Ba3SrO3 (space group Pmmn); r2SCAN; formation energy -2.40 eV per atom
NaCeCu2F8 (space group I422); r²SCAN+U; formation energy -2.92 eV per atom
NiAuZn (space group Cm); r2SCAN; formation energy -0.14 eV per atom
TiAuIn (space group P63/mmc); r2SCAN; formation energy -0.30 eV per atom
orthorhombic dicobalt silicide; r²SCANh; formation energy -0.22 eV per atom; vs observed: formation enthalpy -115 kJ/mol (298 K)
tetragonal Ta-Mn-Cu compound TaMnCu6 (space group P4/mmm); PET-OMat-S (machine-learned potential); formation energy 0.17 eV per atom
monoclinic LiVO8I2 (space group P21/c); r2SCAN; formation energy -1.22 eV per atom
KCeMnTe3 (space group Cmcm); r²SCAN+rVV10; formation energy -1.29 eV per atom
scheelite-type zirconium germanate; optB86b-vdW; formation energy -2.74 eV per atom
NaLi2TlCl6 (space group R3); r2SCAN; formation energy -1.59 eV per atom
orthorhombic strontium cadmium oxide (Sr2Cd3O5) (space group Cmmm); HSE06; formation energy -1.53 eV per atom
orthorhombic AuIn4Sb4As (space group Imm2); PBEsol; formation energy 0.01 eV per atom
cubic Ir-Sn compound IrSn2 (space group Fm-3m); PBE; formation energy -0.27 eV per atom
tetragonal platinum gold phosphide (Pt5AuP) (space group P4/mmm); r2SCAN; formation energy -0.20 eV per atom
triclinic NiTl2AsF6 (space group P-1); r²SCAN+U; formation energy -1.92 eV per atom
tetragonal hafnium tantalum carbide (Hf3TaC4) (space group I4/mmm); PBEsol; formation energy -0.95 eV per atom
monoclinic Cr2Ta4C3As3 (space group C2/c); r2SCAN; formation energy -0.47 eV per atom
Co2Ni2GeSi (space group P4mm); RPA@PBEsol (remark: doubtful: it includes the strain energy of another functional's geometry); formation energy -0.17 eV per atom
Tl2PtBr5Cl (space group I4mm); PBEsol; formation energy -0.73 eV per atom
trigonal Y-Nb-Fe compound YNb3Fe8 (space group P3m1); r2SCAN; formation energy 0.02 eV per atom
orthorhombic Ag-Zn compound Ag2Zn7 (space group Cmcm); r2SCAN; formation energy -0.04 eV per atom
Sc5MgNi4 (space group P4/mmm); r2SCAN; formation energy -0.39 eV per atom
cubic Na-Li-Bi compound NaLi2Bi (space group Fm-3m); r2SCAN; formation energy -0.60 eV per atom
Fr2NbSeBr5 (space group I4mm); PBEsol; formation energy -1.39 eV per atom
orthorhombic La-Ru-Pd compound La2RuPd (space group Amm2); PBEsol; formation energy -0.43 eV per atom
tetragonal magnesium lanthanum thallium nitride (MgLa2TlN) (space group P4/mmm); PBEsol; formation energy -0.76 eV per atom
orthorhombic KInTe2O6 (space group Pnma); RPBE; formation energy -1.20 eV per atom
W2Fe3Al2 (space group R3m); r2SCAN; formation energy 0.03 eV per atom
tetragonal hafnium iridium bismuth antimonide (Hf2Ir2BiSb) (space group P-4m2); PET-OMAD-S (machine-learned potential); formation energy -0.73 eV per atom
monoclinic Ru-Al compound Ru3Al5 (space group C2/m); optPBE-vdW; formation energy -0.54 eV per atom
MoVSe2Te2 (space group P3m1); PET-OMat-S (machine-learned potential) (remark: doubtful: it includes the strain energy of another functional's geometry); formation energy -0.47 eV per atom
BaPdThTe3 (space group Cmcm); r²SCAN+rVV10; formation energy -1.49 eV per atom